First-principles data

Formula & Symmetry & Functional & EFG tensor eigenvalue Vzz for O [×10²¹ V/m²] & (Vxx − Vyy)/Vzz at the O site & O NQCC (absolute value) [MHz] & Highest zero-field quadrupole resonance frequency of the O nuclei [MHz] & EFG tensor eigenvalue Vzz for S [×10²¹ V/m²] & (Vxx − Vyy)/Vzz at the S site \\
\hline
C22H18N4O2S2 & No. 2 & r²SCAN+rVV10 & -15.3 & 0.12 & 9.44 & 2.82 & 20.4 & 0.84 \\